* Fe2CoPd3 (#123): r2SCAN net moment per formula unit 8.96 μB
* LaAu2(SO4)4 (#12): r2SCAN net moment per formula unit 1.00 μB
* GaIBr4Cl4 (P1): rev-vdW-DF2 net moment per formula unit 0.00 μB
* MgNi2Pt9 (P4/mmm): r2SCAN net moment per formula unit 0.00 μB
* KCeSiS4 (#4): r²SCAN+rVV10 net moment per formula unit 1.00 μB
* NaAgS (#70): PBE net moment per formula unit 0.00 μB
* Re3Ge7 (Cmcm): r2SCAN net moment per formula unit 0.00 μB
* AlNS2Cl6 (#44): HSE06+D3 net moment per formula unit 0.00 μB